DFT results

Within r2SCAN+rVV10, C$_{8}$H$_{8}$Cl$_{2}$O$_{6}$ [P2$_{1}$/c] is found to have a theoretical least direct gap of 3.05 eV. Within r²SCAN, alpha-MgH2 [P42/mnm] is found to have a theoretical least direct gap of 5.26 eV. HgCdTe2 [R3m] was studied in HSE06+D3, where its theoretical least direct gap equals 0.69 eV, its theoretical band gap with spin-orbit coupling equals 0.39 eV, its density equals 7.05 g/cm³ and its energy above competing phases equals 4 meV/atom. RaThInP3 [Cmcm] was studied in r²SCAN, where its theoretical least direct gap equals 1.27 eV. Within HSE06, BeSnP$_{2}$ [I$\bar{4}$2d] is found to have a theoretical least direct gap of 1.76 eV and a theoretical band gap with spin-orbit coupling of 1.60 eV. Within HSE06, SrB$_{5}$O$_{7}$F$_{3}$ [Cmc2$_{1}$] is found to have a theoretical least direct gap of 8.62 eV and a theoretical band gap with spin-orbit coupling of 8.62 eV. Within r²SCAN, Fr$_{2}$PuF$_{6}$ [P$\bar{3}$m1] is found to have a theoretical least direct gap of 1.59 eV. Ba$_{2}$Sb$_{2}$O$_{5}$ [P2$_{1}$/c] was studied in HSE06, where its theoretical least direct gap equals 2.73 eV, its theoretical band gap with spin-orbit coupling equals 2.73 eV and its theoretical least direct gap with spin-orbit coupling equals 2.73 eV. Cu$_{2}$NiBr$_{8}$ [P$\bar{1}$] was studied in HSE06, where its theoretical least direct gap equals 1.68 eV. Mg$_{3}$Mn$_{5}$O$_{4}$(BO$_{3}$)$_{4}$ [P1] was studied in HSE06, where its theoretical least direct gap equals 2.18 eV. Within r2SCAN+U, wurtzite cobalt(II) oxide [P6$_{3}$mc] is found to have a theoretical least direct gap of 1.33 eV. Sr$_{3}$Sb$_{4}$S$_{9}$ [Pna2$_{1}$] was studied in r2SCAN+rVV10, where its theoretical least direct gap equals 1.31 eV and its theoretical band gap with spin-orbit coupling equals 1.26 eV. Within HSE06, Be$_{4}$TeO$_{7}$ [F$\bar{4}$3m] is found to have a theoretical least direct gap of 3.53 eV. C20H24N8O6S6 [P-1] was studied in HSE06, where its theoretical least direct gap equals 0.87 eV and its theoretical band gap with spin-orbit coupling equals 0.84 eV. Rb$_{2}$HgTe [Fm$\bar{3}$m] was studied in r2SCAN+rVV10, where its theoretical least direct gap equals 2.35 eV and its theoretical band gap with spin-orbit coupling equals 1.95 eV. Rb$_{2}$HoYSe$_{4}$ [P2/m] was studied in HSE06 (remark: 4f levels left out), where its theoretical least direct gap equals 2.74 eV.